Calculated properties

optB86b-vdW predicts that Co2NiSn (P4/mmm) has a conventional cell volume (Z = 1) of 50.66 Å³.